Computed values

Crystal & Symmetry & Method & Density of states at the Fermi level [per eV per atom] \\
\hline
Sr3Ag9Zn2 & Immm & r²SCAN & 0.35 \\